Simulation summary

CsAmW$_2$O$_8$ (space group C2/c, monoclinic) / DFT-r2SCAN / W 5d PDOS per atom integrated over occupied states: 3.1 / centroid of the occupied W 5d PDOS (E$_{VBM}$ = 0): -5.45 eV / O 2p PDOS per atom integrated over occupied states: 4.8 / centroid of the occupied O 2p PDOS (E$_{VBM}$ = 0): -3.78 eV